Simulation summary

| Compound | Space group | Method | Result |
|---|---|---|---|
| MoCu | R-3m | GGA-PBEsol | unit cell volume (hexagonal axes, Z = 3) 81.68 Å³ |
| CuIn<sub>3</sub>As<sub>2</sub>S<sub>2</sub> | No. 115 | r2SCAN+SOC | unit cell volume 197.7 Å³; number of formula units Z 1 |
| aluminum cadmium selenide Al<sub>2</sub>CdSe<sub>4</sub> | No. 227 | GGA-PBEsol | unit cell volume (Z = 8) 1267 Å³ |
| cesium copper fluoride Cs<sub>3</sub>CuF<sub>6</sub> | No. 2 | r2SCAN+D3(BJ)-ATM | unit cell volume (Z = 1) 202.1 Å³ |
| barium vanadium oxide BaV<sub>3</sub>O<sub>8</sub> | No. 12 | BEEF-vdW | unit cell volume 380.4 Å³; number of atoms in the cell 24 |
| zinc mercury sulfide Zn<sub>3</sub>HgS<sub>4</sub> | No. 215 | SCAN+rVV10 | unit cell volume 164.8 Å³; number of formula units Z 1 |
| cesium rubidium potassium iodide CsRbK<sub>4</sub>I<sub>6</sub> | No. 12 | HSE | unit cell volume (24 atoms) 1172 Å³; volume per atom 48.82 Å³ |
| Heusler LiAg<sub>2</sub>In | - | rSCAN | unit cell volume (16 atoms) 284.3 Å³ |
| Ba4NiO5 | I4/m | r²SCAN | unit cell volume 370.6 Å³; number of atoms in the cell 20 |
| ordered GeS<sub>0.6</sub>Te<sub>0.4</sub> | No. 139 | DFT-LDA | unit cell volume (20 atoms) 429.3 Å³ |
| Hf3Pt2NiAl3 | P-62m | GGA-PBEsol | unit cell volume (Z = 1) 148.8 Å³ |
| In3Te2Se | C2/m | r²SCAN | unit cell volume (24 atoms) 806.6 Å³ |
| ZrC | P63mc | GGA-PBEsol | unit cell volume 508.3 Å³; number of formula units Z 16 |
| strontium ruthenium titanium oxide Sr<sub>2</sub>RuTiO<sub>6</sub> | No. 87 | GGA-PBEsol | unit cell volume (Z = 2) 237.0 Å³; volume per atom 11.85 Å³ |
| Au-Ag-Sn compound AuAg<sub>2</sub>Sn | No. 12 | r²SCAN | unit cell volume (8 atoms) 150.9 Å³ |
| In<sub>3</sub>GaAl<sub>2</sub>As<sub>5</sub>P | No. 8 | GGA-PBEsol | unit cell volume (Z = 2) 597.9 Å³; volume per atom 24.91 Å³ |